DFT results

ordered Mg0.2Cd0.8Se (I-4) was studied in PET-OMAD-S (machine-learned potential), where its cell volume (20 atoms) equals 554.6 Å³.